Ru$_{2}$YLaSi$_{2}$ (#99)
functional: r2SCAN meta-GGA
volume-specific absorption cross-section σ$_{abs}$/V of a small sphere in H₂O (400–700 nm): 16 μm²/μm³
volume-specific absorption cross-section σ$_{abs}$/V of a small sphere in H₂O (700–1350 nm): 6.0 μm²/μm³

RbLiMoO4 (Cc), interstitial O
functional: r2SCAN with HSE06 band edges
E$_{ZPL}$ (hole capture, initial charge -1): 3.79 eV

MoW$_{3}$Se$_{8}$ (#187), electrons in the conduction band
functional: HSE06+SOC
thermopower at 300 K for a doping level of 1e+18 cm⁻³: -535 μV K⁻¹
thermopower at 300 K for a doping level of 1e+19 cm⁻³: -342 μV K⁻¹
thermopower at 300 K for a doping level of 1e+20 cm⁻³: -171 μV K⁻¹
thermopower at 300 K for a doping level of 1e+21 cm⁻³: -47 μV K⁻¹

strontium hafnium palladium arsenide (SrHfPdAs₂) (I4̄m2), same cell size and shape as SrHfNiAs₂
functional: PET-OMat-S (machine-learned potential)
softest optical mode frequency at q = 0 (negative if unstable): 66.68 cm^-1

Bi$_{3}$Ca$_{6}$As (#14)
functional: r2SCAN+rVV10
average net Bader charge per Ca atom: 1.40 e
average net Bader charge per Bi atom: -2.08 e
average net Bader charge per As atom: -2.16 e

KNaSeO$_{4}$ (#82)
functional: DFT (PBEsol)
ΔH$_{f}$: -1.42 eV/atom

In$_{2}$ScKCl$_{6}$ (#148)
functional: r2SCAN+rVV10 shifted to the HSE06 gap
refractive index in the long-wavelength limit: 1.91
high-frequency dielectric constant ε$_{∞}$: 3.65
n(589 nm): 1.98
long-wavelength birefringence: 0.022
birefringence at 589 nm: 0.025
Abbe number (ν$_{d}$): 19

SnAu$_{7}$Ba$_{2}$ (#115), Ge atom occupying a Sn lattice site (Ge$_{Sn}$), 1 out of 4
functional: r2SCAN meta-GGA
a: 4.715 angstrom
lattice constant c: 11.17 angstrom
average bond length at the dopant site (8 nearest neighbors): 2.998 angstrom
change in cell volume per atom: -0.026 %

GaTlI$_{4}$ (#14)
functional: r2SCAN+rVV10
I 5p electron count per atom (filled states): 5.2
centre of gravity of the occupied I 5p states with respect to the top of the valence band: -1.41 eV

AlCuPd$_{2}$ (#65)
functional: PBEsol+DMFT
maximum PM-phase persistent d-shell moment: 0.019 μB
maximum short-time (τ = 0) d-shell moment: 0.656 μB
quasiparticle mass enhancement: 1.012

SrHgAsH (P3m1)
functional: HSE06 hybrid DFT
calculated bandgap energy: 0.87 eV

TiIn$_{2}$CsCl$_{6}$ (#12)
functional: r2SCAN+U+rVV10
energy offset ΔE to the next same-spin valence band: 0.71 eV

CsCl-type CsAu (Pm-3m)
functional: r2SCAN meta-GGA
ΔH$_{f}$: -0.36 eV/atom

CdMgSi$_{2}$P$_{4}$ (#82)
functional: r2SCAN meta-GGA
mean Mg on-site force constant: 103 N/m
mean Cd on-site force constant: 95 N/m
mean Si on-site force constant: 239 N/m
mean P on-site force constant: 191 N/m

FrHTe (#38)
functional: r2SCAN+rVV10
a-axis hole effective mass: 0.56 mₑ
hole mass parallel to the c-axis: 2.6 mₑ
hole effective mass along the b axis: 3.2 mₑ

In$_{3}$Hg$_{3}$AsP$_{2}$Se$_{3}$ (#8)
functional: DFT (PBEsol)
average volume per atom: 27.4 Å^3/atom

MoPd8Pt2 (P-1)
functional: r2SCAN meta-GGA
mean Bader atomic volume of molybdenum: 13.0 Å3
mean Bader atomic volume of palladium: 14.7 Å3
mean Bader atomic volume of platinum: 16.9 Å3

AgAu$_{8}$Pd$_{2}$, (110) slab, around 8 Å in thickness, indices relative to the ordered structure's axes, outermost Au exchanged for Ni
functional: vdW-DF-cx
density of states N(E) averaged over approximately E$_{F}$ ± 0.2 eV: 0.752 states/eV per atom
spin polarization ratio near the Fermi energy: -53.01 %
highest spin magnetic moment among all atomic sites: 0.522 μB

CuAuBa$_{2}$ (#160), +2.4% axial strain along [1$\bar{1}$00] at fixed cross-section
functional: TM
density of states N(E) averaged over approximately E$_{F}$ ± 0.2 eV: 0.707 states/eV per atom
mean carrier speed at the Fermi energy: 3.385 10⁵ m/s

ZnCd$_{2}$MgTe$_{4}$ (#82), Cd antisite on the Zn site (Cd$_{Zn}$), at the allowed chemical potentials that minimize its formation energy
functional: r2SCAN+rVV10 with HSE06 band edges
defect formation energy at the valence band maximum (q = 0): 0.01 eV

Sn$_{3}$NiLa$_{2}$ (#25)
functional: HSE06 hybrid DFT
density of states N(E) averaged over approximately E$_{F}$ ± 0.2 eV: 0.343 states/eV per atom

Re₂KRb₃O₉ (P6₃/mmc)
functional: r2SCAN meta-GGA
minimum Re–O interatomic distance: 1.76 angstrom
minimum K–O interatomic distance: 2.63 angstrom
minimum Rb–O interatomic distance: 2.94 angstrom

CoNi2Cu (I4/mmm)
functional: EAM (force field)
bulk elastic modulus: 168 GPa

Au$_{6}$PdSc (#12)
functional: r2SCAN meta-GGA
calculated bandgap energy: 0.00 eV